First-principles data

Task: estimate the HSE result for rhombohedral In$_{2}$Al$_{2}$P$_{3}$As (No. 160).
Answer: unit cell volume (hexagonal axes, 24 atoms) 567.1 Å³